Computed values

Within MACE-MPA-0 (machine-learned potential), Nb₃Zr₂N₅ [R3̄m] is found to have a unit-cell volume (hexagonal axes) of 344.5 Å³ and a number of formula units Z of 3.